Computed values

| crystal | space group | theory | maximum polar LO phonon wavenumber [cm-1] |
|---|---|---|---|
| Sr<sub>3</sub>FeO<sub>4</sub>F | I4/mcm | r2SCAN+U and HSE06 | 709 |
| HgC12N6H8Br2 | P-1 | r2SCAN and r2SCAN+rVV10 | 3210 |
| LiBiPd<sub>2</sub>O<sub>4</sub> | P4/nmm | r2SCAN | 600 |
| K<sub>4</sub>P<sub>2</sub>S<sub>6</sub>·4H<sub>2</sub>O | P2<sub>1</sub>/c | r2SCAN | 3610 |
| Rb<sub>2</sub>Si<sub>2</sub>S<sub>5</sub> | C2/c | r2SCAN and r2SCAN+rVV10 | 643 |
| C<sub>4</sub>H<sub>6</sub>O<sub>7</sub>Sr | P2<sub>1</sub> | r2SCAN and r2SCAN+rVV10 | 3764 |
| Al<sub>2</sub>CS | P-4m2 | r2SCAN | 809 |
| InVO<sub>4</sub>-V | - | r2SCAN | 864 |